Calculated properties

Within the Bethe-Salpeter equation for an X-ray absorption spectrum (on r²SCAN's bands), rhombohedral barium hexafluorostannate in R-3, #148 is found to have a F K-edge XANES first-peak cross section (BSE) of 1.34 Mb.